Formula	Symmetry	Theory	Result
triclinic Sr2CuF8	P-1, no. 2	DFT (r2SCAN)	energy above hull 87 meV/atom; cohesive energy 4.16 eV/atom; density 4.32 g/cm³
orthorhombic HoPdGa	Pnma, no. 62	DFT (r2SCAN)	bulk modulus 107 GPa